Simulation summary

r2SCAN gives V4IrGaC2 (P-6m2) a unit cell volume of 92.32 Å³, a number of atoms in the cell of 8 and a volume per atom of 11.54 Å³.